DFT results

Crystal	Space group	Method	Volume per atom [Å³/atom]
BaBiSnF7	P21/c	r2SCAN meta-GGA	16.7